First-principles data

SnGe3Se4 [Cmmm] was studied in SevenNet-0 (machine-learned potential), where its volume of the conventional unit cell (16 atoms) equals 387.5 Å³.

potassium tetrachloropalladate (K₂PdCl₄) [P4/mmm] was studied in PET-MAD-S 1.6 (machine-learned potential), where its unit cell volume (7 atoms) equals 203.7 Å³ and its volume per atom equals 29.10 Å³.

Within PBE, Mo₂Ta [I4/mmm] is found to have a volume of the conventional unit cell (6 atoms) of 99.10 Å³.

Within B3LYP, blue bronze Mo₁₀K₃O₃₀ is found to have a volume of the unit cell (Z = 2) of 1289 Å³ and a volume per atom of 14.99 Å³.

Al4P3Sb [Amm2] was studied in r2SCAN, where its volume of the conventional unit cell equals 360.6 Å³ and its number of formula units Z equals 2.

Zr2Sn3Se10 [C2/m] was studied in r2SCAN+D3(BJ), where its unit cell volume (Z = 2) equals 783.8 Å³.

Within PBEsol, InAlAg₂Te₄ [I4̄] is found to have a cell volume of 502.9 Å³, a number of atoms in the cell of 16 and a volume per atom of 31.43 Å³.

Within r2SCAN, Fe₃Re₂Nb₂ [P6/mmm] is found to have a unit cell volume (7 atoms) of 99.47 Å³.

WFe₂O₆ [Pbcn] was studied in r2SCAN+U+rVV10, where its unit cell volume equals 378.0 Å³ and its number of atoms in the cell equals 36.

Within LDA, ZrCoBi [F-43m] is found to have a unit cell volume (Z = 4) of 226.7 Å³.

Rb2NaSbCl6 [Fm-3m] was studied in r2SCAN+rVV10, where its unit cell volume equals 1184 Å³, its number of formula units Z equals 4 and its volume per atom equals 29.61 Å³.

Within HSE06, TiAl3-type InPd₃ [I4/mmm] is found to have a unit cell volume of 128.2 Å³ and a number of atoms in the cell of 8.